Simulation summary

FeNi5Al2 (Pbam, orthorhombic)
functional: DFT-r2SCAN
cell volume: 179.5 Å³
number of formula units Z: 2

Ga3B2NAs4 (R3m)
functional: MACE-MPA-0 (machine-learned potential)
cell volume V (hexagonal axes, Z = 3): 519.9 Å³
volume per atom: 17.33 Å³

HfNb2C2 (Immm, orthorhombic)
functional: MACE-MPA-0 (machine-learned potential)
volume of the unit cell: 139.6 Å³
number of atoms in the cell: 10
volume per atom: 13.96 Å³

Cu3Ge5P6 (I-43m, cubic)
functional: r²SCAN+rVV10
conventional cell volume (Z = 4): 983.9 Å³

K2Na2OBr2 (I4/mmm, tetragonal)
functional: DFT-PBEsol
unit cell volume (Z = 2): 387.9 Å³

CaMo16O44 (R-3, rhombohedral)
functional: DFT-r2SCAN
cell volume (hexagonal axes, 183 atoms): 2778 Å³
volume per atom: 15.18 Å³

LiHfRhSi (F-43m, cubic)
functional: SCAN
volume of the unit cell (Z = 4): 225.3 Å³

calcium carbide-I (I4/mmm, tetragonal)
functional: optB88-vdW
conventional cell volume: 95.22 Å³
number of atoms in the cell: 6
volume per atom: 15.87 Å³

GaB3N2As2 (P3m1)
functional: GFN1-xTB (tight binding)
volume of the conventional unit cell: 102.3 Å³
number of formula units Z: 1

W2Mo3S2Se8 (Cm, monoclinic)
functional: PET-MAD-S 1.6+D3(BJ) (machine-learned potential)
volume of the unit cell: 603.3 Å³
number of formula units Z: 2
volume per atom: 20.11 Å³

Dy3GaSn4 (P-6, hexagonal)
functional: DFT-r2SCAN
volume of the unit cell: 203.6 Å³
number of atoms in the cell: 8

CaCrF5 (C2/c, monoclinic)
functional: r²SCAN+U
volume of the conventional unit cell (28 atoms): 395.9 Å³

Cd7Sn (Fm-3m, cubic)
functional: DFT-PBEsol
conventional cell volume (32 atoms): 696.6 Å³
volume per atom: 21.77 Å³

NaInO2 (sodium indate) (R-3m, rhombohedral)
functional: optB86b-vdW
volume of the unit cell (hexagonal axes): 150.5 Å³
number of atoms in the cell: 12
volume per atom: 12.54 Å³

orthorhombic SiS2 (Ibam)
functional: PBE+D3(BJ)
unit cell volume: 283.2 Å³
number of atoms in the cell: 12
volume per atom: 23.60 Å³

CuAu-type NbIr
functional: DFT (LDA)
unit cell volume: 30.38 Å³
number of formula units Z: 1

MgCr2Te4 (Fd-3m)
functional: DFT-r2SCAN
unit cell volume (Z = 8): 1572 Å³

La2Ir2Ga (Cmce, orthorhombic)
functional: DFT-r2SCAN
volume of the unit cell: 443.6 Å³
number of atoms in the cell: 20
volume per atom: 22.18 Å³

P2Se3 (diphosphorus triselenide) (P-3m1, trigonal)
functional: optB88-vdW
unit cell volume: 113.0 Å³
number of atoms in the cell: 5

alpha-potassium ytterbium tungstate
functional: r²SCANh
unit cell volume (48 atoms): 615.8 Å³

Rb2SrCaAs2 (P-4m2, tetragonal)
functional: DFT-PBEsol
cell volume: 217.8 Å³
number of formula units Z: 1

NaAuTe (P63/mmc, hexagonal)
functional: PBE+D3(BJ)
volume of the conventional unit cell: 150.8 Å³
number of atoms in the cell: 6

Sr3Al3Si2VO14 (P321, trigonal)
functional: DFT-PBEsol
unit cell volume: 282.1 Å³
number of formula units Z: 1
volume per atom: 12.26 Å³

TaNbPt4 (Cmmm)
functional: PET-OMat-S (machine-learned potential)
cell volume: 197.9 Å³
number of formula units Z: 2
volume per atom: 16.50 Å³

Er2Cr3Sn5 (C2/c, monoclinic)
functional: DFT-PBE
cell volume: 888.8 Å³
number of atoms in the cell: 40

Ir2Al9 (P21/c, monoclinic)
functional: DFT-PBE
unit-cell volume: 361.3 Å³
number of formula units Z: 2

Pd8ZnIn2 (C2/m, monoclinic)
functional: DFT-r2SCAN
unit cell volume: 344.3 Å³
number of formula units Z: 2
volume per atom: 15.65 Å³

hcp Mg (P63/mmc)
functional: r²SCAN+rVV10
conventional cell volume (2 atoms): 44.94 Å³
volume per atom: 22.47 Å³

Nb2CN (I4/mmm, tetragonal)
functional: PET-OMAD-S (machine-learned potential)
cell volume: 346.0 Å³
number of atoms in the cell: 32

SrZnYTaO6 (F-43m, cubic)
functional: SCAN+rVV10
volume of the conventional unit cell: 494.7 Å³
number of atoms in the cell: 40

Mg2Zn3S5 (I-4m2)
functional: WC
unit cell volume: 412.8 Å³
number of formula units Z: 2

TiCo2As2 (P-3m1, trigonal)
functional: MACE-MPA-0 (machine-learned potential)
unit cell volume (Z = 1): 75.08 Å³